| compound | symmetry | method | remark | result |
|---|---|---|---|---|
| V3B4 | Immm | r2SCAN meta-GGA | - | square root of the per-axis mean-square displacement (MSD) of V at 0 K 0.034 Å; square root of the per-axis mean-square displacement (MSD) of B at 0 K 0.051 Å |
| Ca1 Co4 Fe4 O24 Sr7 | R3m | r2SCAN+U | - | magnetic moment 0.70 μB/atom |
| Nb1 Se4 Ta2 Te2 | P3m1 | r2SCAN+rVV10 | - | crystallographic density Dx 7.65 g/cm3 |
| a-S₆₈Ge₃₂ | - | r2SCAN+rVV10 | a learned potential made the glass | mass density ρm 2.58 g/cm3 |